DFT results

We ran DFT (r2SCAN) on wolframite-type zinc molybdate (-3% isotropic strain within the (100) plane) and found that its minimum optical phonon frequency ω_min at the Γ point (imaginary modes negative) is 103.3 cm⁻¹.
When Lu5TiZn6 in Immm (on the lattice of Y5TiZn6) is calculated with hybrid DFT (HSE06), the net magnetic moment μ is 0.17 μB/atom.
When YTiIr in P4/nmm is calculated with DFT (r2SCAN), the electric field gradient V_zz at Y is -0.29 ×10²¹ V/m², the η of the EFG at Y is 0.00, the electric field gradient V_zz at Ti is 1.74 ×10²¹ V/m², the η of the EFG at Ti is 0.00, the magnitude of C_Q(Ti) is 10.4 MHz and the highest-frequency Ti NQR line is 2.23 MHz.
When CaCoP2O7 in P-1 is calculated with r2SCAN+U, the one-dimensional rms displacement of Ca atoms at 0 K is 0.053 Å, the one-dimensional rms displacement of Co atoms at 0 K is 0.043 Å, the one-dimensional rms displacement of P atoms at 0 K is 0.040 Å and the one-dimensional rms displacement of O atoms at 0 K is 0.058 Å.
When Ca4AsSe2I in P2/m is calculated with r2SCAN+rVV10, the formation energy from the elements is -1.93 eV/atom.
When ordered Ti2P0.5As0.5Bi in P2/m is calculated with DFT (r2SCAN), the mean distance d_avg of the 6 nearest atoms from the Ti site is 2.720 Å.
We ran r2SCAN+rVV10 with HSE06 band edges on an As-on-In antisite defect (AsIn) in In2AlAs3 in I-4m2 and found that its zero-phonon transition energy for electron capture by the q = +1 defect is 0.60 eV, its lattice relaxation energy for electron capture by the +1 charge state is 0.19 eV, its average phonon energy for electron capture in charge state +1 is 25 meV, its Huang–Rhys factor S (lower bound, electron capture, q = +1) is 7.6, its classical NMP barrier (e⁻ capture, initial charge state +1) is 0.21 eV and its emission peak energy for radiative electron capture in charge state +1 is 0.41 eV.
When amorphous Sb18Ge7Te75 is calculated with r2SCAN with HSE06's shift (remark: a learned potential made the glass), the RI at 1550 nm is 5.006.
We ran r2SCAN+rVV10 on BaSbO2I in Cmcm and found that its formation energy from the elements is -2.11 eV/atom.
When 2H-AuAlO2 in P63/mmc is calculated with DFT (r2SCAN), the bulk modulus K is 195 GPa.
We ran r2SCAN+U on MgMnV(PO4)2F2 in P-1 (calculated at 600 K) and found that its third-order force as a percentage of the second-order force for classical thermal displacements is 20, its percent 4-phonon contribution to τ⁻¹ of heat-carrying phonons is 22 and its coherences' conductivity κ_C as a percentage of total lattice thermal conductivity is 26.
When Rb2RhCl6 in Fm-3m is calculated with r2SCAN+rVV10, the real part of the dielectric function at 633 nm is 3.7 and the Im(ε) at 633 nm is 0.08.
We ran r2SCAN+rVV10 on C10O10Tc2 in C2/c and found that its volume per atom is 15.4 Å³ per atom.
We ran r2SCAN + spin-orbit coupling on conduction-band electrons in D022 NbGa3 (remark: The undoped crystal's own electrons and holes change the coefficient by 10 μV/K or more up to 10²¹ per cm³ at 300 K, up to 10²¹ at 600 K and up to 10²¹ at 900 K, and the second set's often at heavier doping and lower temperature too. Those values, of which some even have their sign reversed, hang on the overlap, and on giving electrons and holes the same relaxation time. HSE06 gives these bands no gap) and found that its Seebeck coefficient (1e+18 cm⁻³ doping, 300 K) is -4 uV/K, its Seebeck coefficient (1e+19 cm⁻³ doping, 300 K) is -4 uV/K, its Seebeck coefficient (1e+20 cm⁻³ doping, 300 K) is -5 uV/K and its Seebeck coefficient (1e+21 cm⁻³ doping, 300 K) is -2 uV/K.
We ran DFT (r2SCAN) on ordered Rb0.5K0.5Se3 in C2/m and found that its minimum optical phonon frequency ω_min at the Γ point (imaginary modes negative) is -34.78 cm⁻¹.
When B2 WMo in Pm-3m is calculated with DFT (r2SCAN), the N(E_F) is 0.45 per eV per atom.
When Eu3NbO7 in P-1 is calculated with hybrid DFT (HSE06), the theoretical min. direct gap is 3.11 eV.
We ran HSE06 + spin-orbit coupling on Ge/Si0.46875Ge0.53125 on Ge(001) and found that its conduction-band edge of the second layer above that of the first layer is -0.305 eV, its valence-band edge of the first layer above that of the second layer is 0.270 eV, its theoretical bandgap of the first layer is 0.716 eV and its theoretical bandgap of the second layer is 0.681 eV.
We ran r2SCAN+rVV10 on C2H9N4O5P in P-1 and found that its electron effective mass m* is 5.50 m₀.
When the (0001) surface of Sc4RhNi2 in R-3m (14.4 Å film) is calculated with hybrid DFT (HSE06) (remark: doubtful: it includes the strain energy of another functional's geometry), the specific surface energy is 1.02 J/m2.
We ran r2SCAN+rVV10 on a (210)-oriented surface of antiperovskite Ca3SbN and found that its specific surface energy is 1.25 J/m2.
We ran ensemble Monte Carlo (on r2SCAN's valleys corrected by HSE06) on ordered Ga0.25Al0.75P in P-43m and found that its relative decrease in electron velocity between the peak-velocity field and twice that field is 18 %, its electron peak velocity v_peak is 1.41 10⁷ cm/s, its electric field to reach 90% of the maximum electron drift velocity is 83 kV/cm, its MC-simulated electron mobility μ_n along the applied field is 470 cm²/Vs, its electron ⟨E⟩ at 100 kV/cm is 0.173 eV and its transient electron drift velocity averaged over the initial 50 nm at 100 kV/cm is 1.31 10⁷ cm/s.
When KAlH4P4O14 in P-1 is calculated with r2SCAN+rVV10, the in-plane electron effective mass is 0.52 m₀, the m*_DOS (electrons) is 0.52 m₀, the effective density of states for electrons at T = 300 K is 9.5e+18 per cm³, the energy separation between the two lowest conduction bands is 1.89 eV, the effective mass of a hole (m*_h) is 4.3 m₀ and the hole eff. mass (in-plane) is 5.1 m₀.
When Cs2AlP3O10 in P21/c is calculated with DFT (r2SCAN), the G-modulus is 17.7 GPa, the Young's modulus is 44.6 GPa, the negative ratio of transverse to axial strain is 0.26, the density is 3.46 g/cm³, the hydrostatic bulk modulus is 28.4 GPa and the universal elastic anisotropy (A_U) is 1.2.
When Ca2MgWO6 (calcium magnesium tungstate) in P21/c is calculated with MPB, on r2SCAN with the gap of HSE06, the minimum pitch between two waveguides at 450 nm is 725 nm.
We ran r2SCAN+rVV10 on P4/nmm ZrSiSe(001) deposited on R-3c Ga2O3(01-12) and found that its minimum interfacial distance is 2.60 Å and its interfacial dipole energy is -0.51 eV.
When MoVC in Cmmm is calculated with DFT (r2SCAN), the formation energy from the elements is -0.30 eV/atom.
We ran r2SCAN+rVV10 on R-3m PdCoO2(0001) deposited on Cmc21 MoP2(111) and found that its work of separation W_sep is 4.39 J/m2, its minimum interfacial distance is 2.19 Å and its work function of the film minus that of the substrate is -0.303 eV.
When Ba2GdPuO6 in Fm-3m is calculated with r2SCAN+U, the occupation n_6d per Pu atom is 1.7, the mean energy of the filled plutonium 6d states measured from the valence band edge is -3.21 eV, the occupation n_5f per Pu atom is 4.7, the mean energy of the filled plutonium 5f states measured from the valence band edge is -1.53 eV, the occupation n_2p per O atom is 4.9 and the mean energy of the filled oxygen 2p states measured from the valence band edge is -2.17 eV.
We ran DFT (r2SCAN) on V4Rh4Pt5 in I4/m and found that its N(E_F) is 0.73 per eV per atom.
When Co2NbSn in Fm-3m is calculated with DFT (r2SCAN), the formation energy from the elements is -0.13 eV/atom.
We ran r2SCAN+rVV10 on Rb2AgMgCl5 in Cmc21 and found that its effective mass of holes in the c direction is 3.1 m₀ and its hole effective mass along the a axis is 3.6 m₀.